Calculated properties

RbLu(SO4)2 in P2/c by r2SCAN -> u_rms(Rb) along a at 298 K 0.117 Å, root mean square displacement (RMSD) of Rb along the crystallographic b axis at 298 K 0.123 Å, u_rms,∥c(Rb, 298 K) 0.161 Å, u_rms(Lu) along a at 298 K 0.087 Å, root mean square displacement (RMSD) of Lu along the crystallographic b axis at 298 K 0.075 Å, u_rms,∥c(Lu, 298 K) 0.082 Å
ScPdGa in Pnma by r2SCAN -> u_rms(Sc) along a at 298 K 0.084 Å, root mean square displacement (RMSD) of Sc along the crystallographic b axis at 298 K 0.103 Å, u_rms,∥c(Sc, 298 K) 0.101 Å, u_rms(Pd) along a at 298 K 0.124 Å, root mean square displacement (RMSD) of Pd along the crystallographic b axis at 298 K 0.080 Å, u_rms,∥c(Pd, 298 K) 0.084 Å
Sr2ScAlS5 in Cmc21 by r2SCAN -> u_rms(Al) along a at 298 K 0.086 Å, root mean square displacement (RMSD) of Al along the crystallographic b axis at 298 K 0.097 Å, u_rms,∥c(Al, 298 K) 0.098 Å, u_rms(S) along a at 298 K 0.090 Å, root mean square displacement (RMSD) of S along the crystallographic b axis at 298 K 0.098 Å, u_rms,∥c(S, 298 K) 0.099 Å
ZnMnIrO6 in P-31c by r2SCAN+U -> u_rms,∥c(O, 298 K) 0.077 Å, square root of the mean-square displacement (MSD) of O along an axis normal to c at 298 K 0.071 Å
Dy3GaO6 in Cmc21 by r2SCAN -> u_rms(O) along a at 298 K 0.078 Å, root mean square displacement (RMSD) of O along the crystallographic b axis at 298 K 0.075 Å, u_rms,∥c(O, 298 K) 0.073 Å
Ba3ZrF10 in Cmcm by r2SCAN -> u_rms(Ba) along a at 298 K 0.094 Å, root mean square displacement (RMSD) of Ba along the crystallographic b axis at 298 K 0.095 Å, u_rms,∥c(Ba, 298 K) 0.109 Å, u_rms(Zr) along a at 298 K 0.078 Å, root mean square displacement (RMSD) of Zr along the crystallographic b axis at 298 K 0.083 Å, u_rms,∥c(Zr, 298 K) 0.076 Å
MgGaAlSe4 in I-4 by r2SCAN+rVV10 -> u_rms,∥c(Mg, 298 K) 0.130 Å, square root of the mean-square displacement (MSD) of Mg along an axis normal to c at 298 K 0.113 Å, u_rms,∥c(Ga, 298 K) 0.104 Å, square root of the mean-square displacement (MSD) of Ga along an axis normal to c at 298 K 0.102 Å, u_rms,∥c(Al, 298 K) 0.098 Å, square root of the mean-square displacement (MSD) of Al along an axis normal to c at 298 K 0.109 Å
BaCdP2O7 in P-1 by r2SCAN -> u_rms(P) along a at 298 K 0.082 Å, root mean square displacement (RMSD) of P along the crystallographic b axis at 298 K 0.082 Å, u_rms,∥c(P, 298 K) 0.081 Å, u_rms(O) along a at 298 K 0.107 Å, root mean square displacement (RMSD) of O along the crystallographic b axis at 298 K 0.106 Å, u_rms,∥c(O, 298 K) 0.101 Å
Li2BaMnV2O8 in P-3 by r2SCAN+U -> u_rms,∥c(V, 298 K) 0.074 Å, square root of the mean-square displacement (MSD) of V along an axis normal to c at 298 K 0.071 Å, u_rms,∥c(O, 298 K) 0.097 Å, square root of the mean-square displacement (MSD) of O along an axis normal to c at 298 K 0.096 Å
thallium(III) phosphate in Cmcm by r2SCAN -> u_rms(Tl) along a at 298 K 0.109 Å, root mean square displacement (RMSD) of Tl along the crystallographic b axis at 298 K 0.091 Å, u_rms,∥c(Tl, 298 K) 0.075 Å, u_rms(P) along a at 298 K 0.070 Å, root mean square displacement (RMSD) of P along the crystallographic b axis at 298 K 0.081 Å, u_rms,∥c(P, 298 K) 0.082 Å
Ca3Mg2Cu2P4 in P-3m1 by r2SCAN -> u_rms,∥c(Ca, 298 K) 0.087 Å, square root of the mean-square displacement (MSD) of Ca along an axis normal to c at 298 K 0.091 Å, u_rms,∥c(Mg, 298 K) 0.091 Å, square root of the mean-square displacement (MSD) of Mg along an axis normal to c at 298 K 0.088 Å, u_rms,∥c(Cu, 298 K) 0.100 Å, square root of the mean-square displacement (MSD) of Cu along an axis normal to c at 298 K 0.089 Å
MgNi3F8 in R-3m by r2SCAN+U+rVV10 -> u_rms,∥c(Mg, 298 K) 0.140 Å, square root of the mean-square displacement (MSD) of Mg along an axis normal to c at 298 K 0.076 Å, u_rms,∥c(Ni, 298 K) 0.114 Å, square root of the mean-square displacement (MSD) of Ni along an axis normal to c at 298 K 0.071 Å, u_rms,∥c(F, 298 K) 0.109 Å, square root of the mean-square displacement (MSD) of F along an axis normal to c at 298 K 0.091 Å
CuFeAsO6 in C2/c by r2SCAN+U -> u_rms(Cu) along a at 298 K 0.092 Å, root mean square displacement (RMSD) of Cu along the crystallographic b axis at 298 K 0.065 Å, u_rms,∥c(Cu, 298 K) 0.081 Å, u_rms(Fe) along a at 298 K 0.059 Å, root mean square displacement (RMSD) of Fe along the crystallographic b axis at 298 K 0.055 Å, u_rms,∥c(Fe, 298 K) 0.067 Å
CuCrSnS4 in Imma by r2SCAN -> u_rms(Cu) along a at 298 K 0.107 Å, root mean square displacement (RMSD) of Cu along the crystallographic b axis at 298 K 0.104 Å, u_rms,∥c(Cu, 298 K) 0.104 Å, u_rms(Cr) along a at 298 K 0.073 Å, root mean square displacement (RMSD) of Cr along the crystallographic b axis at 298 K 0.076 Å, u_rms,∥c(Cr, 298 K) 0.074 Å
NdZnPO in R-3m by r2SCAN -> u_rms,∥c(Nd, 298 K) 0.070 Å, square root of the mean-square displacement (MSD) of Nd along an axis normal to c at 298 K 0.068 Å, u_rms,∥c(Zn, 298 K) 0.099 Å, square root of the mean-square displacement (MSD) of Zn along an axis normal to c at 298 K 0.090 Å, u_rms,∥c(P, 298 K) 0.077 Å, square root of the mean-square displacement (MSD) of P along an axis normal to c at 298 K 0.077 Å
sillimanite (Al2SiO5) in Pnma by r2SCAN -> u_rms(Al) along a at 298 K 0.065 Å, root mean square displacement (RMSD) of Al along the crystallographic b axis at 298 K 0.054 Å, u_rms,∥c(Al, 298 K) 0.062 Å, u_rms(Si) along a at 298 K 0.061 Å, root mean square displacement (RMSD) of Si along the crystallographic b axis at 298 K 0.052 Å, u_rms,∥c(Si, 298 K) 0.059 Å
Fe2Se3S in Pm by r2SCAN -> u_rms(S) along a at 298 K 0.063 Å, root mean square displacement (RMSD) of S along the crystallographic b axis at 298 K 0.063 Å, u_rms,∥c(S, 298 K) 0.060 Å
K3GdAs2S8 in C2/c by r2SCAN+rVV10 -> u_rms(K) along a at 298 K 0.176 Å, root mean square displacement (RMSD) of K along the crystallographic b axis at 298 K 0.304 Å, u_rms,∥c(K, 298 K) 0.151 Å, u_rms(Gd) along a at 298 K 0.119 Å, root mean square displacement (RMSD) of Gd along the crystallographic b axis at 298 K 0.124 Å, u_rms,∥c(Gd, 298 K) 0.120 Å
LiCu2SbS4 in I-42m by r2SCAN -> u_rms,∥c(Li, 298 K) 0.150 Å, square root of the mean-square displacement (MSD) of Li along an axis normal to c at 298 K 0.141 Å, u_rms,∥c(Cu, 298 K) 0.135 Å, square root of the mean-square displacement (MSD) of Cu along an axis normal to c at 298 K 0.135 Å, u_rms,∥c(Sb, 298 K) 0.091 Å, square root of the mean-square displacement (MSD) of Sb along an axis normal to c at 298 K 0.099 Å
NaMg3Al6Si6O18(BO3)3(OH)4 in R3m by r2SCAN -> u_rms,∥c(H, 298 K) 0.097 Å, square root of the mean-square displacement (MSD) of H along an axis normal to c at 298 K 0.203 Å, u_rms,∥c(Si, 298 K) 0.060 Å, square root of the mean-square displacement (MSD) of Si along an axis normal to c at 298 K 0.056 Å, u_rms,∥c(B, 298 K) 0.074 Å, square root of the mean-square displacement (MSD) of B along an axis normal to c at 298 K 0.060 Å
K2NaGaP2 in Ibam by r2SCAN+rVV10 -> u_rms(Ga) along a at 298 K 0.102 Å, root mean square displacement (RMSD) of Ga along the crystallographic b axis at 298 K 0.105 Å, u_rms,∥c(Ga, 298 K) 0.093 Å, u_rms(P) along a at 298 K 0.107 Å, root mean square displacement (RMSD) of P along the crystallographic b axis at 298 K 0.114 Å, u_rms,∥c(P, 298 K) 0.098 Å
In2AlMoO6 in R3 by r2SCAN+U -> u_rms,∥c(O, 298 K) 0.075 Å, square root of the mean-square displacement (MSD) of O along an axis normal to c at 298 K 0.068 Å
Sr4SbPO in I4mm by r2SCAN+rVV10 -> u_rms,∥c(Sr, 298 K) 0.115 Å, square root of the mean-square displacement (MSD) of Sr along an axis normal to c at 298 K 0.119 Å, u_rms,∥c(Sb, 298 K) 0.085 Å, square root of the mean-square displacement (MSD) of Sb along an axis normal to c at 298 K 0.100 Å, u_rms,∥c(P, 298 K) 0.093 Å, square root of the mean-square displacement (MSD) of P along an axis normal to c at 298 K 0.112 Å
Cu3AsSe3S in Cm by r2SCAN -> u_rms(Se) along a at 298 K 0.106 Å, root mean square displacement (RMSD) of Se along the crystallographic b axis at 298 K 0.100 Å, u_rms,∥c(Se, 298 K) 0.105 Å, u_rms(S) along a at 298 K 0.104 Å, root mean square displacement (RMSD) of S along the crystallographic b axis at 298 K 0.104 Å, u_rms,∥c(S, 298 K) 0.105 Å
Ca2ScMoO6 in P21/c by r2SCAN+U -> u_rms(Ca) along a at 298 K 0.083 Å, root mean square displacement (RMSD) of Ca along the crystallographic b axis at 298 K 0.081 Å, u_rms,∥c(Ca, 298 K) 0.086 Å, u_rms(Sc) along a at 298 K 0.063 Å, root mean square displacement (RMSD) of Sc along the crystallographic b axis at 298 K 0.064 Å, u_rms,∥c(Sc, 298 K) 0.062 Å
KTbGeS4 in P21 by r2SCAN+rVV10 -> u_rms(K) along a at 298 K 0.174 Å, root mean square displacement (RMSD) of K along the crystallographic b axis at 298 K 0.181 Å, u_rms,∥c(K, 298 K) 0.126 Å, u_rms(Tb) along a at 298 K 0.093 Å, root mean square displacement (RMSD) of Tb along the crystallographic b axis at 298 K 0.103 Å, u_rms,∥c(Tb, 298 K) 0.108 Å
LaSn in Cmcm by r2SCAN -> u_rms(La) along a at 298 K 0.089 Å, root mean square displacement (RMSD) of La along the crystallographic b axis at 298 K 0.091 Å, u_rms,∥c(La, 298 K) 0.096 Å, u_rms(Sn) along a at 298 K 0.094 Å, root mean square displacement (RMSD) of Sn along the crystallographic b axis at 298 K 0.102 Å, u_rms,∥c(Sn, 298 K) 0.097 Å
Na2SrV4O12 in P4/nbm by r2SCAN -> u_rms,∥c(Na, 298 K) 0.140 Å, square root of the mean-square displacement (MSD) of Na along an axis normal to c at 298 K 0.144 Å, u_rms,∥c(Sr, 298 K) 0.100 Å, square root of the mean-square displacement (MSD) of Sr along an axis normal to c at 298 K 0.088 Å, u_rms,∥c(V, 298 K) 0.093 Å, square root of the mean-square displacement (MSD) of V along an axis normal to c at 298 K 0.087 Å
CuNb3O8 in P21/c by r2SCAN -> u_rms(O) along a at 298 K 0.085 Å, root mean square displacement (RMSD) of O along the crystallographic b axis at 298 K 0.081 Å, u_rms,∥c(O, 298 K) 0.084 Å
Sc2CrTeO8 in Cmmm by r2SCAN -> u_rms(Te) along a at 298 K 0.049 Å, root mean square displacement (RMSD) of Te along the crystallographic b axis at 298 K 0.057 Å, u_rms,∥c(Te, 298 K) 0.047 Å, u_rms(O) along a at 298 K 0.074 Å, root mean square displacement (RMSD) of O along the crystallographic b axis at 298 K 0.082 Å, u_rms,∥c(O, 298 K) 0.067 Å
La6MnGe2S14 in P3 by r2SCAN -> u_rms,∥c(La, 298 K) 0.092 Å, square root of the mean-square displacement (MSD) of La along an axis normal to c at 298 K 0.086 Å, u_rms,∥c(Mn, 298 K) 0.129 Å, square root of the mean-square displacement (MSD) of Mn along an axis normal to c at 298 K 0.097 Å, u_rms,∥c(Ge, 298 K) 0.076 Å, square root of the mean-square displacement (MSD) of Ge along an axis normal to c at 298 K 0.090 Å
Sr2Ca2As2O in I4/mmm by r2SCAN+rVV10 -> u_rms,∥c(O, 298 K) 0.116 Å, square root of the mean-square displacement (MSD) of O along an axis normal to c at 298 K 0.075 Å